Simulation summary

r2SCAN meta-GGA gives SrBeAsF (P4/nmm, No. 129) a Be NQCC (absolute value) of 0.015 MHz, a highest NQR transition frequency for Be of 0.007 MHz, a zz component of the As electric-field-gradient tensor in its principal axis system of -3.15 ×10²¹ V/m², an As-site field-gradient asymmetry parameter of 0.00, an As NQCC (absolute value) of 23.7 MHz and a highest NQR transition frequency for As of 11.8 MHz.
r2SCAN meta-GGA gives CaInGaO4 (Cmcm, No. 63) a vibrational frequency with the highest IR intensity of 453 1/cm, an intensity of the strongest infrared line of 1146 km/mol, a total integrated IR intensity of 4107 km/mol and a highest polar longitudinal optical phonon frequency of 719 1/cm.
r2SCAN meta-GGA predicts that NbMo2SiC4 (P3m1) (P3m1 order with 40% unlike pairs) has a volume per atom of 13 A^3/atom.
r2SCAN meta-GGA gives RhGe4 (P3121, No. 152) a (1/ρ)(dρ/dT) at room temperature of 0.36 % per K, a ρ(77 K) of 20 uOhm cm, a lowest 8 nm nanowire resistivity among the three axes at room temperature of 92 uOhm cm, a current-weighted electron mean free path at room temperature of 3.2 nm, a Drude relaxation time at room temperature of 7.3 fs and a κe (Wiedemann–Franz, 300 K) of 6.1 W m-1 K-1.
r2SCAN meta-GGA gives Y3GaS6 (110) (Cmc21, No. 36) (S termination above Y, S and S, from the bulk band edges) a valence band maximum below the vacuum level of 6.1 eV.
HSE06 hybrid DFT gives Sr2MgZnBi4 (100) (I-4m2, No. 119) (11.4 Å thick film) a calculated band-gap energy of 0.0 eV.
r2SCAN meta-GGA predicts that a dilute Te solute in B2 RuAl (Pm-3m) (remark: it replaces Al) has an enthalpy of solution at saturation of 0.65 eV and a volume change of 6.3 Å³ per solute atom.
r2SCAN+rVV10 predicts that C14H12CuN6NiO2 (C2/c, No. 15) has an absolute difference between majority- and minority-spin VBM energies of 0.00 eV and an energy separation between the spin-up and spin-down conduction band minima of 0.64 eV.
r2SCAN+rVV10 and r2SCAN gives WMo2Te4Se2 (P3m1, No. 156) an average electronic permittivity εel of 13.68.
r2SCAN meta-GGA predicts that CsGa7 (R-3m, No. 166) has an average interband ε₂ between 800 and 2500 nm of 22.
r2SCAN+rVV10 predicts that antifluorite Na2Te has a ΔE(VB1–VB2) of 0.00 eV.
r2SCAN meta-GGA gives ScZnGe (P63/mmc, No. 194) a Tc (μ* = 0.10) of 0.00 K and a Tc (μ* = 0.16) of 0.00 K.
r2SCAN meta-GGA gives Ba2Nb5O9 (101) (P4/mmm, No. 123) (a half layer of O termination above a half layer of Nb2O2, 2 O and BaNbO) an E_vac − EF of 3.4 eV.
r2SCAN+rVV10 predicts that CaY5Bi6 (C2/m) has an optical reflectivity R at 450 nm of 36 %, an optical reflectivity R at 550 nm of 34 %, an optical reflectivity R at 633 nm of 35 % and an optical reflectivity R at 650 nm of 35 %.
HSE06 hybrid DFT predicts that Hf2ON2 (P1, No. 1) has a calculated Eg (direct) of 3.19 eV, a calculated band gap with SOC of 3.14 eV and a calculated direct band gap with SOC of 3.19 eV.
r2SCAN meta-GGA predicts that Zr2Ti3Ni2 (C2/m, No. 12) has an elastic constant C46 of -6.8 GPa.
r2SCAN+rVV10 with HSE06 band edges predicts that the SrHCl(001) [P4/nmm]/NaBr(100) [Fm-3m] interface has a valence band offset (SrHCl relative to NaBr) of 0.580 eV and a conduction band offset (SrHCl relative to NaBr) of 0.284 eV.
r2SCAN meta-GGA gives LiBa2Fe2N3 (C2/c) (at 600 K) a κ_lat (a axis) of 1.9 W m-1 K-1, a lattice thermal conductivity along the b axis of 1.6 W m-1 K-1 and a lattice thermal conductivity along [001] of 1.6 W m-1 K-1.
HSE06 hybrid DFT gives a random alloy of PtSe0.229S1.771 (P-3m1) an Ec(k ≈ (0.28, 0.33, 0.05)) − E_VBM of 1.29 eV and an Ec(k ≈ (0.11, 0.17, 0.45)) − E_VBM of 1.32 eV.
r2SCAN with hybrid band edges gives a 4H-SiC channel with an amorphous Ti0.6Hf0.4O1.45N0.36 dielectric (remark: a learned potential made the glass; this method failed a lab check: barrier for electrons) a conduction band offset (Ti0.6Hf0.4O1.45N0.36 relative to 4H-SiC) of -0.622 eV.
r2SCAN meta-GGA predicts that Eu2ZnP2 (Cmc21) has a magnetic moment of 2.8 μB per atom.
DFT (PBEsol) predicts that Sr4TeSe3 (Pmmm, No. 47) has a volume per atom of 31 A^3/atom.
Experimentally, VPt3 (phase not stated) has an ordered moment of 1 μB (for V, 1.7 K, atomically ordered). r2SCAN+D4 predicts that D022 VPt3 (I4/mmm, No. 139) has a μ_spin(V) of 1.34 μB and a μ_spin(Pt) of 0.09 μB.
r2SCAN+rVV10 predicts that MgHgTe2 (R3m, No. 160) has a zz component of the Mg electric-field-gradient tensor in its principal axis system of 0.188 ×10²¹ V/m², a Mg-site field-gradient asymmetry parameter of 0.00, a Mg NQCC (absolute value) of 0.904 MHz and a highest NQR transition frequency for Mg of 0.271 MHz.
rMS-RPBEl gives KHfO3 (010) (C2/c, No. 15) (11.4 Å thick film) (remark: doubtful: it includes the strain energy of another functional's geometry) a surface energy per unit area of 1.1 J/m2.
As measured, PdF2 (phase not stated) has a cohesive energy of 3.46 eV per atom (heats of formation) and a density of 5.8 g/cm³ (293 K). r2SCAN meta-GGA predicts that PdF2 (P3121, No. 152) has a convex hull distance ΔE_hull of 83 meV per atom, a cohesive energy of 3.28 eV per atom and a ρ_calc of 5.25 g/cm3.
r2SCAN with spin–orbit coupling predicts that negative charge carriers (e⁻) in Ag2ZrTe3 (C2/m, No. 12) (remark: The undoped crystal's own electrons and holes change the coefficient by 10 μV/K or more up to 10¹⁹ per cm³ at 600 K and up to 10²⁰ at 900 K, and the second set's often at heavier doping and lower temperature too. Those values, of which some even have their sign reversed, hang on the gap, and on giving electrons and holes the same relaxation time. r2SCAN usually makes a gap too narrow) has a thermoelectric power (TEP) at 600 K with doping of 1e+18 per cubic centimetre of -127 μV/K, a thermoelectric power (TEP) at 600 K with doping of 1e+19 per cubic centimetre of -418 μV/K, a thermoelectric power (TEP) at 600 K with doping of 1e+20 per cubic centimetre of -244 μV/K and a thermoelectric power (TEP) at 600 K with doping of 1e+21 per cubic centimetre of -52 μV/K.
r2SCAN shifted to the HSE06 gap gives Rb2PuF6 (P-3m1, No. 164) a direct optical absorption onset E_onset at 1 μm⁻¹ of 6.83 eV, a calculated E_onset − Eg of 2.87 eV, a direct optical absorption onset E_onset at 10 μm⁻¹ of 8.04 eV, a direct absorption coefficient at 589 nm of 0.00 per μm and an ideal solar conversion efficiency of a 0.5 micron thick PV cell without phonon-assisted absorption of 0.0 %.
HSE06+BSE predicts that MgTiF6 (Fm-3m, No. 225) (constrained to the MgZrF6 lattice) has an EB of the lowest-lying direct exciton of 3.731 eV, a lowest optically allowed excitonic transition energy of 4.224 eV and an index of refraction n at a wavelength of 589 nm accounting for electron-hole attraction of 1.557.
r2SCAN meta-GGA gives CaRh2GeSi (I4mm, No. 107) an elastic constant C11 of 228 GPa, an elastic constant C12 of 96.6 GPa, an elastic constant C13 of 69.9 GPa, an elastic constant C33 of 176 GPa, an elastic constant C44 of 67.7 GPa and an elastic constant C66 of 108 GPa.
r2SCAN meta-GGA gives ScNi9Al2 (P4/mmm, No. 123) an interband ε2 at 3 eV of 12 and an interband ε2 at 5 eV of 8.1.
r2SCAN+rVV10 predicts that SnS2 (Ibam, No. 72) has a conduction-band density-of-states effective mass of 0.36 m0, a CB effective density of states at room temperature of 5.4e+18 cm⁻³, an energy separation between the two lowest conduction bands of 0.66 eV, an effective hole mass of 1.3 m0, a density of states effective mass of holes of 1.4 m0 and an effective valence band density of states (300 K) of 4.1e+19 cm⁻³.